First-principles data

crystal	symmetry	method	result
intermetallic MgPdGa	No. 14	HSE06	unit cell volume 208.4 Å³; number of formula units Z 4
Rb2TeF6	Fm-3m	PBE	unit cell volume (Z = 4) 779.9 Å³; volume per atom 21.66 Å³
intermetallic Ca₃Cu₂Au₉	No. 71	r2SCAN	unit cell volume 564.2 Å³; number of formula units Z 2
intermetallic YScAg₂	No. 225	PBEsol	unit cell volume (16 atoms) 339.7 Å³